{"compound": "In2Sc2S", "space_group": "#166", "method": "AM05", "volume of the conventional unit cell (hexagonal axes) [Å³]": 328.5, "number of formula units Z": 3}